DFT results

Q: What does derived from G0W0 from r2SCAN give for GeTe (space group Imm2, no. 44) (start: r²SCAN)?
A: The calculated absolute difference between the G0W0 band gap and 0.8 eV is 0.07 eV.